Simulation summary

ordered Cs$_{0.5}$Li$_{0.5}$AgBr$_{2}$ in I222 / r2SCAN+D3(BJ) (remark: doubtful: it includes the strain energy of another functional's geometry) / enthalpy of formation -1.27 eV/atom
barium squarate in I4/mcm / hybrid DFT (HSE06) / enthalpy of formation -1.22 eV/atom
KNa2CuF6 in P21/c / DFT (r2SCAN) / enthalpy of formation -2.52 eV/atom
Ho$_{2}$PoS$_{2}$ in Immm / hybrid DFT (HSE06) / enthalpy of formation -1.99 eV/atom
Cd$_{3}$IrO$_{6}$ in P$\bar{3}$1c / DFT (r2SCAN) / enthalpy of formation -1.04 eV/atom
Ta$_{6}$C$_{3}$N in R3 / OFR2 (remark: doubtful: it includes the strain energy of another functional's geometry) / enthalpy of formation -0.77 eV/atom
Sc4HfAg in P4/mmm / DFT-PBEsol / enthalpy of formation -0.05 eV/atom
ordered Mg$_{0.5}$Zn$_{0.5}$FePd$_{6}$ in I4/mmm / TM (remark: doubtful: it includes the strain energy of another functional's geometry) / enthalpy of formation -0.23 eV/atom
Zr$_{4}$Ge$_{2}$CN in P$\bar{3}$m1 / hybrid DFT (HSE06) / enthalpy of formation -1.10 eV/atom
CuAgB2Se4 in I-4 / DFT (r2SCAN) / enthalpy of formation -0.13 eV/atom
FeCoRuGe in P3m1, 3 + 3 superlattice / DFT-PBEsol / enthalpy of formation -0.14 eV/atom
Zr$_{2}$CuAs$_{4}$ in P$\bar{4}$m2 / PET-OMat-S (machine-learned potential) / enthalpy of formation -0.68 eV/atom
Ag$_{9}$GaAl$_{2}$ in P4/mmm / DFT (r2SCAN) / enthalpy of formation 0.00 eV/atom
Ca3Ga3TaSi2O14 in P321 / r2SCANh / enthalpy of formation -2.93 eV/atom
TiTaCo$_{2}$Si$_{2}$ in Amm2 / MACE-MPA-0 (machine-learned potential) (remark: doubtful: it relaxed to a cell whose proportions differ from the given one's by over 8%) / enthalpy of formation -0.42 eV/atom
BaBi4Cu3O12 in Im-3 / r2SCAN+U / enthalpy of formation -1.25 eV/atom
Ba$_{2}$CrO$_{4}$ in Pnma / r2SCAN+U / enthalpy of formation -2.77 eV/atom
CaLaMgTaO6 in P21 / DFT (r2SCAN) / enthalpy of formation -3.42 eV/atom
Ta$_{1.5}$Nb$_{1.5}$B$_{2}$ in P4/mbm, random solid solution / DFT (r2SCAN) / enthalpy of formation -0.73 eV/atom
Na$_{12}$Cd$_{6}$Te$_{11}$ in Cm / r2SCAN+rVV10 / enthalpy of formation -0.81 eV/atom
PbSn$_{2}$ZnTe$_{4}$ in Pmm2 / mBEEF (remark: doubtful: it includes the strain energy of another functional's geometry) / enthalpy of formation -0.23 eV/atom
Sr$_{2}$CaTi$_{3}$Pd$_{6}$Sb$_{6}$ in Fdd2 / DFT (r2SCAN) / enthalpy of formation -0.79 eV/atom
FePd$_{12}$Bi$_{3}$ in P4/mmm / DFT (r2SCAN) / enthalpy of formation -0.20 eV/atom
RbTaV2O8 in Pnma / DFT (r2SCAN) / enthalpy of formation -2.73 eV/atom